When AlAs (F-43m) is measured, the band gap is 2.2 eV (zinc blende, 300 K). At the GW (G₀W₀@PBE) level, cubic AlAs shows a calculated E_gap of 2.02 eV.
At the DFT (PBEsol) level, CaMg₂Ga₂ in I4/mmm, No. 139 shows a ρel-ph (T = 300 K, lowest-resistivity direction) of 16.61 μΩ-cm, a ratio of the largest to the smallest principal resistivity of 1.04 and a square-wire resistivity ρ (w = 8 nm, T = 300 K) of 30.2 μΩ-cm.
At the optB86b-vdW level, InC₂N₃ in Ama2, No. 40 shows a theoretical density of 3.02 g/cc and a ΔE vs. competing phases of 333 meV per atom.
According to DFT (r2SCAN), Ga₃AlSb₂As₂ in Amm2, No. 38 (1:1 superlattice) has a theoretical density of 5.059 g/cc, a mean NN distance of 2.528 Å, an a-axis lattice constant of 4.183 Å, a b of 8.358 Å, a cell length c of 11.82 Å and a mean bond length at the Sb site for 4-fold coordination of 2.622 Å.